formula	symmetry	system	theory	remark	lowest plasmon resonance energy (max-conductivity or avg. polarization) [eV]
trigonal HfTiCCl2	P3m1, no. 156	-	r2SCAN+rVV10, for the best-conducting or the mean polarisation	-	2.24
Mg2PdIn2	P4/mmm	-	r2SCAN+rVV10, for the best-conducting or the mean polarisation	-	12.25
Pd2AsTe3Se3	R3	wavelength: 633, thickness: 10	r2SCAN, for the best-conducting or the mean polarisation	above a zero of ε1 at 6.16 eV that is too damped to count	20.39
post-perovskite CaRhO3	-	wavelength: 633, thickness: 10	PBEsol, for the best-conducting or the mean polarisation	-	6.34
hexagonal Au2CdIn2	P63/mmc, no. 194	-	r2SCAN, for the best-conducting or the mean polarisation	-	8.41
orthorhombic SrCa2Rh	Cmcm, no. 63	-	r2SCAN, for the best-conducting or the mean polarisation	-	5.89
tetragonal NiCuAl2	P4/mmm, no. 123	-	r2SCAN, for the best-conducting or the mean polarisation	above a zero of ε1 at 1.47 eV that is too damped to count	17.48
orthorhombic Sr3CaTl2N2	Amm2, no. 38	-	r2SCAN, for the best-conducting or the mean polarisation	-	10.30
Ni4P3S5	R3	-	r2SCAN, for the best-conducting or the mean polarisation	-	22.04
tetragonal LiZrPd2	P4/mmm, no. 123	-	r2SCAN, for the best-conducting or the mean polarisation	above a zero of ε1 at 2.26 eV that is too damped to count	10.56
TaS2	R3m	-	r2SCAN, for the best-conducting or the mean polarisation	above a zero of ε1 at 2.15 eV that is too damped to count	22.13
hexagonal MgN6	P63/m, no. 176	wavelength: 800, thickness: 10	PBEsol, for the best-conducting or the mean polarisation	-	3.61
LiBaPo3	Cmcm	-	r2SCAN+rVV10, for the best-conducting or the mean polarisation	-	2.69
rhombohedral Ti2Al7C	R-3m, no. 166	wavelength: 633, thickness: 10	PBEsol, for the best-conducting or the mean polarisation	-	15.79
trigonal Ca2Zr2S5	P-3m1, no. 164	-	r2SCAN, for the best-conducting or the mean polarisation	-	11.92
tetragonal Ti4O5	I4/m, no. 87	-	r2SCAN+rVV10, for the best-conducting or the mean polarisation	-	3.64
tetragonal Ba2Po5Te	P4/mmm, no. 123	-	r2SCAN, for the best-conducting or the mean polarisation	-	2.97
hexagonal BaNbTe3	P63/mmc, no. 194	-	r2SCAN, for the best-conducting or the mean polarisation	-	14.18
orthorhombic Sc3P	Pnma, no. 62	wavelength: 633, thickness: 10	r2SCAN, for the best-conducting or the mean polarisation	-	15.88
orthorhombic Ca2Al3Si4	Cmc21, no. 36	-	r2SCAN, for the best-conducting or the mean polarisation	-	15.10
orthorhombic ZrSBr	Pmmn, no. 59	-	r2SCAN, for the best-conducting or the mean polarisation	-	2.26
Hf2NiBeSi2	P-6m2	-	r2SCAN, for the best-conducting or the mean polarisation	-	18.68
Ca2ZnAl3	R-3m	-	r2SCAN, for the best-conducting or the mean polarisation	-	13.03
ScTi3N4	Pm-3m	-	r2SCAN, for the best-conducting or the mean polarisation	above a zero of ε1 at 2.34 eV that is too damped to count	13.19